| formula | space group | method | result |
|---|---|---|---|
| SnPb5Si2 | Amm2 | HISS | unit cell volume 539.9 Å³; number of formula units Z 2 |
| trigonal HfNaSe$_2$ | P-3m1, no. 164 | r²SCAN | unit cell volume (Z = 1) 89.16 Å³; volume per atom 22.29 Å³ |
| trigonal InSb$_2$O$_6$ | P-31m, no. 162 | r2SCAN+rVV10 | unit cell volume 114.5 Å³; number of atoms in the cell 9 |
| GeP | C2/m | PBE+D3(BJ) | unit cell volume (24 atoms) 473.4 Å³ |